Within r2SCAN meta-GGA, C1 V2 [P-3m1, no. 164] is found to have a principal EFG component V_zz at the V site of -1.46 ×10²¹ V/m², a (V_xx − V_yy)/V_zz at the V site of 0.00, an abs(C_Q) for V of 1.84 MHz, a highest-frequency V NQR line of 0.395 MHz and a principal EFG component V_zz at the C site of 0.02 ×10²¹ V/m².
Within r²SCAN with HSE06 band edges, Ti3Cu4 on Si(100) (remark: this method failed its lab check) is found to have an n-SBH of 0.34 eV and a p-SBH of 0.78 eV.
Ca2Au3Bi [P6/mmm] was studied in r2SCAN meta-GGA, where its Fermi-level density of states g(E_F) in the presence of SOC equals 0.50 per eV per atom.
Ca1 In2 Mg1 [Fm-3m, no. 225] was studied in r2SCAN meta-GGA, where its Ca-projected ⟨ω_ph⟩ equals 164 1/cm, its Mg-projected ⟨ω_ph⟩ equals 162 1/cm and its In-projected ⟨ω_ph⟩ equals 79 1/cm.
A Te vacancy (V_{Te}) in Ge1 O6 Te2 [P21/c, no. 14] was studied in r²SCAN with HSE06 band edges, where its zero-phonon energy for electron capture at a centre of charge 0 equals 3.05 eV, its relaxation energy for electron capture in charge state 0 equals 1.87 eV, its mean phonon energy ħω for electron capture at q = 0 equals 58 meV, its lower-bound Huang-Rhys factor for capture of an electron by the defect with charge 0 equals 32.5, its classical ΔE_b for nonradiative electron capture at charge 0 equals 0.19 eV and its PL peak position for radiative electron capture by the 0 charge state equals 1.18 eV.
Within r²SCAN+U, Fe5 Li1 O8 [P4332, no. 212] is found to have a mean atoms-in-molecules (AIM) charge on Li of 0.90 e, a mean atoms-in-molecules (AIM) charge on Fe of 1.88 e and a mean atoms-in-molecules (AIM) charge on O of -1.29 e.
Within r2SCAN meta-GGA, Ge1 Hf1 Ir1 [P-62m, no. 189] is found to have a Fermi-level DOS projected onto Hf 5d orbitals (per eV per Hf atom) of 0.16, a Fermi-level DOS projected onto Ir 5d orbitals (per eV per Ir atom) of 0.13, a Fermi-level DOS projected onto Ge 4s orbitals (per eV per Ge atom) of 0.006 and a Fermi-level DOS projected onto Ge 4p orbitals (per eV per Ge atom) of 0.034.
Hf1 Ni1 Pt6 [P4/mmm, no. 123] was studied in r2SCAN meta-GGA, where its shortest Pt–Pt distance equals 2.75 Å, its minimum Ni–Pt interatomic distance equals 2.76 Å and its minimum Hf–Pt interatomic distance equals 2.79 Å.
Ge on the Li site (Ge_{Li}) in Ca1 Ge1 Li2 O4 [I-42m, no. 121] (in the growth environment that most promotes this defect) was studied in r²SCAN with HSE06 band edges, where its formation energy in the +3 charge state with the Fermi level at the valence band maximum equals -6.18 eV, its formation energy in the +2 charge state with the Fermi level at the valence band maximum equals -3.48 eV, its formation energy in the +1 charge state with the Fermi level at the valence band maximum equals -0.76 eV, its formation energy in the 0 charge state with the Fermi level at the valence band maximum equals 4.18 eV, its formation energy in the -1 charge state with the Fermi level at the valence band maximum equals 9.28 eV and its formation energy in the -2 charge state with the Fermi level at the valence band maximum equals 14.40 eV.
Within r²SCAN with spin–orbit coupling, conduction-band electrons in As4 Be1 Ge2 Zn1 [I-42m, no. 121] (remark: The undoped crystal's own electrons and holes change the coefficient by 10 μV/K or more up to 10¹⁸ per cm³ at 300 K, up to 10¹⁹ at 600 K and up to 10¹⁹ at 900 K, and the second set's often at heavier doping and lower temperature too. Those values hang on the gap, and on giving electrons and holes the same relaxation time. r2SCAN can close a real gap. HSE06 gives these bands a gap of 0.37 eV) is found to have a S (600 K, doping 1e+18 cm⁻³) of -66 μV K⁻¹, a S (600 K, doping 1e+19 cm⁻³) of -112 μV K⁻¹ and a S (600 K, doping 1e+20 cm⁻³) of -77 μV K⁻¹.
Pd1 Se4 V1 [Cm, no. 8] was studied in r²SCAN+rVV10, where its shear modulus of elasticity equals 17.0 GPa, its elastic modulus (E) equals 44.3 GPa, its Poisson's coefficient ν equals 0.30, its calculated density equals 6.14 g/cc, its K equals 31.6 GPa and its A^U equals 4.9.
Ag1 Ga3 Pd1 [C2/m, no. 12] was studied in r2SCAN meta-GGA, where its C_abs/V of a small sphere in water (400–700 nm) equals 13 μm²/μm³ and its C_abs/V of a small sphere in water (700–1350 nm) equals 3.5 μm²/μm³.
Within r²SCAN+rVV10, C11H11N3S2 [P-1, no. 2] is found to have an electron effective mass for density of states calculations of 4.8 m_e, an effective density of states for electrons at T = 300 K of 2.6e+20 cm⁻³, a CB1–CB2 separation of 0.03 eV, a hole effective mass of 23 m_e, a hole density-of-states effective mass of 10 m_e and a valence-band effective DOS at 300 K of 8.2e+20 cm⁻³.
Within r²SCAN with spin–orbit coupling, YCrF6 [Fm-3m] is found to have a Cr orbital moment for magnetization along the c axis of -0.028 μ_B and a m_L(Cr) with spins along the a direction of -0.028 μ_B.
Ca1 O5 Te2 [P21/c, no. 14] was studied in HSE06, corrected for spin-orbit coupling, where its calculated minimum direct energy gap equals 4.94 eV.
B1 Ga1 Ni4 [Immm, no. 71] was studied in r2SCAN meta-GGA, where its bulk resistivity times mean free path along the axis where the product is largest equals 18.1 ×10⁻¹⁶ Ω m².
Zr7Ir3 [P63mc] was studied in r2SCAN meta-GGA, where its 4d-projected electron count per Zr site in the occupied bands equals 3.0, its occupied Zr 4d band centre relative to E_F equals -2.00 eV, its 5d-projected electron count per Ir site in the occupied bands equals 7.9 and its occupied Ir 5d band centre relative to E_F equals -3.38 eV.
Within rSCAN, C14H16N2S6 [P-1, no. 2] (external pressure of 4 GPa) is found to have a CBM effective mass of 1.37 m_e.
As1 Pd6 Sr2 [C2/m, no. 12] was studied in r2SCAN meta-GGA, where its abs(C_Q) for As equals 39.4 MHz and its highest-frequency As NQR line equals 21.1 MHz.
Within r²SCAN+rVV10, a monoclinic Zn2V2O7(110)/hexagonal AlN(10-10) stack is found to have a work of separation of 1.89 J/m2, a minimum atom–atom distance between film and substrate of 1.83 Å and an interfacial dipole of -0.261 eV.
Within r2SCAN meta-GGA, N3 O1 Ti3 [I-43m, no. 217] is found to have an enthalpy of formation of -2.08 eV/atom.
Hf1 Nb1 Pd1 Ti1 [P4mm, no. 99] was studied in r2SCAN meta-GGA, where its cell volume per atom equals 17.6 Å³/atom.
Within r2SCAN meta-GGA, O4 Si1 Th1 [P21/c, no. 14] is found to have an electron Fröhlich coupling constant of 9.11, a hole polaron coupling constant (Froehlich alpha) of 5.14, a polaron binding energy E_p (holes) of 342 meV and a ⟨ħω_LO⟩ of 62 meV.
A (110)-oriented surface of Ag4 Si1 [P-421c, no. 114] (7.7 Å thin film) was studied in SCC-DFTB (tight binding) (remark: doubtful), where its calculated band gap E_g equals 0.00 eV.
CsO3 [P21/c] was studied in r²SCAN+U, where its calculated minimum direct energy gap equals 1.75 eV and its calculated E_g (with SOC) equals 1.64 eV.
Be1 Cd1 Te2 [Cm, no. 8] was studied in r²SCAN and r²SCAN+rVV10, where its static k value equals 9.9.
Within r2SCAN meta-GGA, CsGeSbBr6 [P312] is found to have a CBM effective mass of 0.71 m_e.
A Ru interstitial (Ru_{i}) in trigonal YOF (in the growth environment that most promotes this defect) was studied in r²SCAN with HSE06 band edges, where its formation energy in the +4 charge state with the Fermi level at the valence band maximum equals -4.01 eV, its formation energy in the +3 charge state with the Fermi level at the valence band maximum equals -3.69 eV, its formation energy in the +2 charge state with the Fermi level at the valence band maximum equals -1.67 eV, its formation energy in the +1 charge state with the Fermi level at the valence band maximum equals 2.29 eV, its formation energy in the 0 charge state with the Fermi level at the valence band maximum equals 6.88 eV and its formation energy in the -1 charge state with the Fermi level at the valence band maximum equals 12.78 eV.
Bi1 O4 Re1 [Cmcm, no. 63] was studied in r2SCAN meta-GGA, where its density of electronic states at ε_F equals 0.17 per eV per atom.
Within r2SCAN meta-GGA, a neutral Mg vacancy (V_{Mg}) in Mg1 Ni1 Tb1 [Cmcm, no. 63] (μ_Mg at the Mg-rich limit) is found to have a formation energy before relaxation of 1.46 eV and a change in total magnetic moment excluding 4f moments of 0.0 μ_B.
Cd2 H2 O3 [P-3m1, no. 164] was studied in BEEF-vdW, where its enthalpy of formation equals -1.03 eV/atom.
Within r²SCAN+rVV10, Cl8 Na3 Pu1 [P2, no. 3] is found to have a minimum Pu–Cl interatomic distance of 2.60 Å, a shortest Cl–Cl distance of 2.67 Å and a minimum Na–Cl interatomic distance of 2.70 Å.